Calculated properties

F-43m GaP (100)/I41/a SrMoO4 (001) by r2SCAN+rVV10 => work of separation 0.87 J/m², shortest distance across 2.07 Å, interface dipole 1.31 eV
Fe (110) on top of Ta3N5 (110) by r2SCAN+rVV10 (remark: this method failed its lab check) => work of separation 2.50 J/m², work of adhesion (at most twice the metal's surface energy) 2.50 J/m², contact angle 97 degrees